RbTaF6 in R-3
functional: r²SCAN
unit cell volume (hexagonal axes, Z = 3): 389.5 Å³

Ag₂CuMg in Fm3̄m
functional: GGA-PBEsol
unit cell volume (Z = 4): 249.0 Å³

Al₄SSb₄Zn in R3m
functional: WC
unit cell volume (hexagonal axes, 30 atoms): 827.2 Å³

AlCu₄Ni₂ in R3m
functional: PET-OMat-S (machine-learned potential)
cell volume V (hexagonal axes): 249.4 Å³
number of atoms in the cell: 21